- MnSe4Zr (space group C2/m, no. 12): r²SCAN+rVV10 net moment μ_net of the free-standing layer 3.02 μB per formula unit, out-of-plane distance between a layer's outermost nuclei 3.12 Å, layer-to-layer distance in the crystal 6.07 Å, d_min (interlayer, atom to atom) 3.58 Å
- Ir3Pt on amorphous Al2O3: r²SCAN with HSE06 band edges (remark: a learned potential made the glass; doubtful) φBp 3.17 eV
- As2Cs3Sc (space group Ibam, no. 72): r²SCAN + spin-orbit coupling r2SCAN band gap with spin-orbit coupling 1.01 eV
- F12Hg3Rb5 (space group P-62m, no. 189): r²SCAN bulk modulus K 33 GPa